formula, symmetry, case, functional, remark, result, experiment
Sr2NiGa7, P-4m2, -, r²SCAN, -, nearest neighbours (Ga–Ga) 2.51 Å; nearest neighbours (Ni–Ga) 2.51 Å; nearest neighbours (Sr–Ga) 3.29 Å, -
YMgPt2P2, P63/mmc, -, r²SCAN, -, "electrons per atom (filled shells, Y 4d) 2.2; band centre from the Fermi level (filled shells, Y 4d) -3.25 eV; electrons per atom (filled shells, Pt 5d) 9.0; band centre from the Fermi level (filled shells, Pt 5d) -4.08 eV; electrons per atom (filled shells, P 3p) 3.9; band centre from the Fermi level (filled shells, P 3p) -4.27 eV", -
MoMn2B4(011) surface, Immm, a half layer of Mo termination above Mn, r²SCAN, -, work function 4.08 eV, -
CePt, Cmcm, +3.6% strain applied along the [100] axis, r²SCAN, -, computed band gap 0.00 eV, "unstrained CePt (CrB type, Cmcm): band gap = 0 eV (a metal, no gap)"
In3Y4BN8, P3m1, -, PET-OMAD-S (machine-learned potential), -, lowest optical phonon at the zone centre (negative if imaginary) -358.8 cm⁻¹, -
La5Pb3P, P63/mcm, electron transport, r²SCAN + spin-orbit coupling, "The undoped crystal's own electrons and holes change the coefficient by 10 μV/K or more up to 10²⁰ per cm³ at 300 K, up to 10²¹ at 600 K and up to 10²¹ at 900 K, and the second set's often at heavier doping and lower temperature too. Those values hang on the gap, and on giving electrons and holes the same relaxation time. r2SCAN can close a real gap. HSE06 gives these bands no gap", Seebeck coefficient at 900 K (doping 1e+18 per cm³) -37 μV/K; Seebeck coefficient at 900 K (doping 1e+19 per cm³) -38 μV/K; Seebeck coefficient at 900 K (doping 1e+20 per cm³) -45 μV/K; Seebeck coefficient at 900 K (doping 1e+21 per cm³) -81 μV/K, -
K3Sr2SbO6, C2/m, -, r²SCAN, -, net moment 0.00 μB/atom, -
Ca2MgPd5Ga2, P4/mbm, -, r²SCAN, -, field gradient Vzz (Ca) 1.68 ×10²¹ V/m²; field gradient's asymmetry (Ca) 0.67; quadrupole coupling size (Ca) 1.66 MHz; highest NQR line (Ca) 0.338 MHz; field gradient Vzz (Mg) -0.38 ×10²¹ V/m²; field gradient's asymmetry (Mg) 0.00, -
Ga4Al3, P63/m, -, r²SCAN, -, colour CIELAB (L*) 94; colour CIELAB (a*) 1; colour CIELAB (b*) -1; colour CIELAB (C*) 2, -
LaCuSe2, P21/c, "Se vacancy, 4e Wyckoff site, (x, y, z) = (0.41, 0.11, 0.72)", r²SCAN with HSE06 band edges, further charges may be stable, zero phonon line (electron capture at charge +1) 0.93 eV; relaxation energy (electron capture at charge +1) 0.85 eV, -
chromium aluminum carbide MAX phase, -, -, r²SCAN, -, mean linear thermal expansion at 300 K 9.4 ppm/K; mean linear thermal expansion from 300 to 1000 K 11.1 ppm/K; fully quasi harmonic thermal expansion at 300 K 9.7 ppm/K; electrons part of thermal expansion 0.1 ppm/K; mean Gruneisen parameter at 300 K 1.51; thermal pressure at 300 K 4.4 MPa/K, "linear thermal expansion coefficient = 13.3 10⁻⁶/K (211 MAX phase, polycrystal, dilatometry)"
C12H14Cl2N6O4, P-1, -, r²SCAN+rVV10, -, energy above hull 366 meV/atom; cohesive energy 4.61 eV/atom; density 1.64 g/cm³, -
Na3CuO3, P42/mnm, -, r²SCAN shifted to the HSE06 gap, -, refractive index at 589 nm (across c) 2.41; refractive index at 589 nm (along c) 1.68, -
NbNiTe5, Cmcm, p-type transport, HSE06 + spin-orbit coupling, -, Seebeck coefficient at 600 K (doping 1e+18 per cm³) 1 μV/K; Seebeck coefficient at 600 K (doping 1e+19 per cm³) 1 μV/K; Seebeck coefficient at 600 K (doping 1e+20 per cm³) 1 μV/K; Seebeck coefficient at 600 K (doping 1e+21 per cm³) -1 μV/K, -
Li5Mn6O12, P1, -, r²SCAN+U shifted to the HSE06 gap, -, refractive index at 589 nm (at 53° from b) 1.96; refractive index at 589 nm (at 37° from a) 2.20; refractive index at 589 nm (at 44° from c) 2.40, -
Y5Mn2C7, Cmmm, -, r²SCAN, -, plasma frequency 1.48 eV; rms Fermi velocity 2.88 ×10⁵ m/s; resistivity times mean free path 71.8 ×10⁻¹⁶ Ω m²; lowest plasma frequency 0.79 eV; highest plasma frequency 2.27 eV; resistivity times mean free path along best axis 33.0 ×10⁻¹⁶ Ω m², -
YbPdH3, Pm-3m, -, r²SCAN, -, colour CIELAB (L*) 62; colour CIELAB (a*) -5; colour CIELAB (b*) -1; colour CIELAB (C*) 5, -
YCuOSe, P4/nmm, "O-on-Se antisite defect, at the defect's most favorable μ limit", r²SCAN with HSE06 band edges, further charges may be stable, formation energy with Fermi level at valence band top (charge 0) 2.19 eV; formation energy with Fermi level at valence band top (charge -1) 3.76 eV; formation energy with Fermi level at valence band top (charge -2) 5.18 eV, -
RbLiIn2I8, P-3, -, r²SCAN+rVV10, -, field gradient's asymmetry (In) 0.00; quadrupole coupling size (In) 6.37 MHz; highest NQR line (In) 1.06 MHz, -
HfSSe, C2/c, "sheet, 2 layers", LDA, -, computed band gap 0.70 eV, -
Eu2Cu6P5, I4/mmm, -, r²SCAN, -, mean phonon frequency (Eu) 105 cm-1; mean phonon frequency (Cu) 120 cm-1; mean phonon frequency (P) 267 cm-1, -
Hf4BN3, Pm-3m, -, AM05, -, Poisson's ratio (Hill average) 0.218; longitudinal speed of sound in a polycrystal 6.081 km/s; transverse speed of sound in a polycrystal 3.650 km/s; elastic Debye temperature 527.0 K, -
Ca2CoNb2O8, C2/c, -, r²SCAN+U, -, mean electron mass 7.40 m_e, -
inverse spinel Zn2SnO4, Imma, -, r²SCAN + spin-orbit coupling, -, undoped Seebeck coefficient (900 K) -710 μV/K, -
Ag3VSe4, P-43m, -, r²SCAN and r²SCAN+rVV10, -, largest Pockels coefficient 0.54 pm/V; largest n3r 8.46 pm/V; largest n3r over the permittivity along the field 1.24 pm/V; refractive index 2.497, -
Y3Mg3CuAgAl, P-6, -, r²SCAN, -, mean Bader charge (Y) 1.50 e; mean Bader charge (Mg) 1.25 e; mean Bader charge (Cu) -3.09 e; mean Bader charge (Ag) -2.50 e; mean Bader charge (Al) -2.66 e, -
BaAgCuF6, P312, -, r²SCAN, has imaginary modes; without LO-TO splitting, top optical phonon 454 cm-1, -
C18H8Ag3N3O3, C2/c, -, HSE06, -, computed band gap 2.89 eV, -
yttrium chromate(VI) (Y2Cr3O12), Fddd, -, r²SCAN shifted to the HSE06 gap, -, refractive index at 589 nm (along a) 2.29; refractive index at 589 nm (along b) 2.17; refractive index at 589 nm (along c) 2.17, -
Sr3In2, C2/c, -, r²SCAN, -, states at the Fermi level 0.67 per eV per atom, -
RhPSe, P213, P vacancy, r²SCAN with HSE06 band edges, further charges may be stable, zero phonon line (electron capture at charge +1) 1.00 eV; relaxation energy (electron capture at charge +1) 0.06 eV; emission peak if radiative (electron capture at charge +1) 0.95 eV; emission width at 300 K (electron capture at charge +1) 0.13 eV, -
K2Mn(SeO4)2·2H2O, P-1, -, r²SCAN+U and HSE06, -, highest polar longitudinal frequency 3579 cm-1, -